Calculated properties

Zr3Co2Ge4 [C2/m, no. 12] | r²SCAN | d ln M/d ln V 1.66 | bulk modulus under hydrostatic loading 143 GPa